DFT results

| Crystal | Symmetry | Case | Functional | Remark | net spin moment [Bohr magnetons per atom] |
|---|---|---|---|---|---|
| In<sub>8</sub>Co | P-62m | - | r²SCAN | the magnetic order is undecided | 0.00 |
| Na<sub>5</sub>LiO<sub>10</sub>S<sub>2</sub> | I4mm | - | r²SCAN | - | 0.00 |
| Rh<sub>2</sub>SiB | P-3m1 | - | r²SCAN | - | 0.00 |
| CuRuCa<sub>2</sub>O<sub>6</sub> | R3 | constrained to the Ca<sub>2</sub>RuAgO<sub>6</sub> lattice | HLE16 | - | 0.10 |
| Ta<sub>2</sub>NiBa<sub>3</sub>O<sub>9</sub> | P-3m1 | - | r²SCAN+U | - | 0.00 |
| N<sub>2</sub>H<sub>8</sub>OsBr<sub>6</sub> | I4/mmm | - | r²SCAN+rVV10 | - | 0.00 |
| TiMnCu<sub>6</sub>Sb<sub>6</sub>F<sub>42</sub> | R-3 | - | r²SCAN | the magnetic order is undecided | 0.09 |
| GaAcO<sub>3</sub> | Pm-3m | - | r²SCAN | - | 0.00 |
| CoCu8 | I4/mmm | - | HSE06 | - | 0.21 |
| ReV<sub>2</sub> | P4<sub>2</sub>/mnm | - | r²SCAN | the magnetic order is undecided | 0.03 |
| ZnSn3Sb2 | Pmma | - | r²SCAN+rVV10 | - | 0.00 |
| Li4CuNpO6 | C2 | - | r²SCAN | - | 0.00 |
| Ni3Se4 | P-1 | - | r²SCAN | - | 0.00 |
| BeMn | Pm-3m | - | PBEsol | - | 1.19 |
| MnLiAs | P4/nmm | constrained to the CrMnAs lattice | revTPSS | - | 1.28 |
| NiNpAsN | P4/nmm | - | r²SCAN | - | 0.00 |